r²SCAN+rVV10 shifted to the HSE06 gap gives Ca3Sn2S7 (Ima2) a refractive index at long wavelengths of 2.20, an electronic permittivity of 4.86, a refractive index at 589 nm of 2.31, a birefringence at long wavelengths of 0.126, a birefringence at 589 nm of 0.153 and a Abbe number of 14.
r²SCAN+rVV10 gives La2GaSe (Cmcm) an elastic constant (C11) of 105 GPa, an elastic constant (C12) of 40.1 GPa, an elastic constant (C13) of 54.3 GPa, an elastic constant (C22) of 113 GPa, an elastic constant (C23) of 32.1 GPa and an elastic constant (C33) of 106 GPa.
r2SCAN predicts that SrThV2O8 (I-4m2) has a shear modulus of 38.5 GPa, a Young's modulus of 104 GPa, a Poisson ratio of 0.35, a density of 5.12 g/cm³, a hydrostatic bulk modulus of 115 GPa and a universal anisotropy index of 5.9.
r2SCAN gives B24Fe50Ni26 metallic glass (remark: a learned potential made the glass) a density of 7.581 g/cm³, a mean coordination of 12, a mean bond length of 2.420 Å and a formation energy of -0.026 eV/atom.
a dielectric-dependent hybrid+SOC predicts that the potassium tantalate/SrZr0.75Sn0.25O3 heterojunction on a (001) PbSnO3 substrate has a hole barrier from the first layer into the second of 0.535 eV, a computed first layer's gap of 3.604 eV and a computed second layer's gap of 6.299 eV.
r²SCAN with HSE06 band edges gives the point defect Mg_La in La2Pd2O5 (P42/m) (remark: further charges may be stable) a unpaired electrons (charge 0) of 1 and a unpaired electrons (charge -1) of 0.00.
r2SCAN gives In2Ga3 (R-3m) an electrons per atom (filled shells, Ga 4p) of 1.9 and a band centre from the Fermi level (filled shells, Ga 4p) of -3.77 eV.
rev-vdW-DF2 gives Ti2Te3 (P63/mmc) a volume of 25 Å³/atom.
r2SCAN predicts that Y4ScMg3 (P4/mmm) has a shear modulus of 23.8 GPa, a Young's modulus of 60.3 GPa, a Poisson ratio of 0.27, a density of 3.49 g/cm³, a hydrostatic bulk modulus of 42.6 GPa and a universal anisotropy index of 3.1.
r²SCAN with HSE06 band edges predicts that Pm on Te's site in Ge(TeO3)2 (P21/c) (remark: further charges may be stable; 4f levels left out) has a transition level above valence band (+2/+1) of 1.29 eV, a transition level below conduction band (+2/+1) of 4.09 eV, a transition level above valence band (+1/-1) of 1.64 eV and a transition level below conduction band (+1/-1) of 3.74 eV.
r²SCAN shifted to the HSE06 gap gives ScNbNi2Sn2 (Pmn21) a refractive index at 589 nm (along a) of 5.66, a refractive index at 589 nm (along b) of 4.53 and a refractive index at 589 nm (along c) of 5.67.
r2SCAN predicts that Lu2GeTe (R-3m) has a density of 8.81 g/cm³, an energy above competing phases of -47 meV/atom, a cohesive energy of 4.96 eV/atom and a states at Fermi level of 0.10 per eV per atom.